{"compound": "tetragonal SnPt3Mg3Ge2", "space_group": "I-4m2, no. 119", "method": "r2SCAN meta-GGA", "magnetic moment per formula unit [μB]": 0.00}
{"compound": "rhombohedral thallium(I) oxide", "space_group": "R-3m, no. 166", "method": "DFT (PBEsol)", "magnetic moment per formula unit [μB]": 0.00}
{"compound": "rhombohedral AlNa2O2", "space_group": "R-3m, no. 166", "method": "r2SCAN+rVV10", "magnetic moment per formula unit [μB]": 0.00}
{"compound": "cubic Ti2CsO3F3", "space_group": "F-43m, no. 216", "method": "HSE06 hybrid DFT", "magnetic moment per formula unit [μB]": 0.00}